| crystal | space group | method | remark | result |
|---|---|---|---|---|
| CuMnScSe$_3$ | P2$_1$/m | r2SCAN | elastically unstable | C11 102 GPa; C12 33.5 GPa; C13 38.7 GPa; C22 143 GPa; C23 36.0 GPa; C33 111 GPa |
| FeNi4Pt3 | Immm | r2SCAN | - | C44 121 GPa; C55 125 GPa; C66 125 GPa |
| Ca$_2$CrTaO$_6$ | P2$_1$/c | r2SCAN+U | - | C44 111 GPa; C55 97.2 GPa; C66 119 GPa; C15 0.4 GPa; C25 -3.0 GPa; C35 7.3 GPa |
| SiTe$_2$ | P2$_1$/c | r2SCAN+rVV10 | - | C11 23.3 GPa; C12 11.1 GPa; C13 1.0 GPa; C22 19.9 GPa; C23 12.7 GPa; C33 47.4 GPa |
| AgBiMo$_2$O$_8$ | I$\bar{4}$ | r2SCAN | - | C11 136 GPa; C12 81.3 GPa; C13 62.3 GPa; C33 121 GPa; C44 24.9 GPa; C66 41.8 GPa |
| Ba$_2$Si$_5$N$_8$ | Pmn2$_1$ | r2SCAN | - | C11 363 GPa; C12 76.4 GPa; C13 80.6 GPa; C22 322 GPa; C23 124 GPa; C33 317 GPa |
| Y3BO6 | Cmc21 | r2SCAN | - | C44 66.5 GPa; C55 66.2 GPa; C66 52.3 GPa |
| MgRuGa$_2$ | P2$_1$/c | r2SCAN | - | C11 155 GPa; C12 72.5 GPa; C13 66.7 GPa; C22 150 GPa; C23 97.0 GPa; C33 186 GPa |
| calcium chromium ruthenium oxide Ca2CrRuO6 | P21/c, no. 14 | r2SCAN+U | - | C44 106 GPa; C55 89.8 GPa; C66 112 GPa; C15 2.4 GPa; C25 0.7 GPa; C35 -0.9 GPa |
| Rh$_2$CuSi | Fm$\bar{3}$m | r2SCAN | - | C11 347 GPa; C12 198 GPa; C44 96.5 GPa |
| MgAgAl | Pnma | r2SCAN | - | C44 55.6 GPa; C55 20.6 GPa; C66 42.8 GPa |
| La$_6$SbAs$_2$P$_3$ | C2/m | r2SCAN+rVV10 | - | C44 67.9 GPa; C55 37.3 GPa; C66 33.7 GPa; C15 15.5 GPa; C25 -8.3 GPa; C35 -7.4 GPa |
| TaNi$_2$Pd | I4/mmm | r2SCAN | - | C11 326 GPa; C12 212 GPa; C13 184 GPa; C33 319 GPa; C44 131 GPa; C66 108 GPa |
| Sr8P5Se | I-4 | r2SCAN+rVV10 | - | C16 -0.4 GPa |
| ordered SrIn$_{0.5}$Ga$_{1.5}$ | Cm | r2SCAN | - | C46 2.5 GPa |
| NiCu$_2$Sn$_4$ | C2/m | r2SCAN | - | C46 9.2 GPa |